[GFN1-xTB (tight binding)] W2S3Se (Imm2, orthorhombic) (remark: doubtful: it relaxed to a cell whose proportions differ from the given one's by over 8%): unit cell volume = 418.9 Å³, number of atoms in the cell = 24
[DFT-PBEsol] TlAlAs2 (P4/mmm): unit cell volume (4 atoms) = 85.41 Å³
[DFT-PBEsol] copper silver gallium selenide CuAgGa2Se4 (I-4, tetragonal): cell volume V (16 atoms) = 366.3 Å³
[PET-MAD-S 1.6 (machine-learned potential)] CaAs2O6 (C2/m, monoclinic): unit-cell volume = 262.1 Å³, number of formula units Z = 2